DFT results

[r²SCAN] trigonal Ni-Au-Al compound Ni₄₃Au₁₄Al₂ in P3̄, no. 147, (0001) facet: meta-GGA (r2SCAN) adsorption energy for *O = 0.72 eV, OOH adsorption energy (r2SCAN) = 3.14 eV, ΔE(O*) − ΔE(OOH*) computed with r2SCAN = -2.41 eV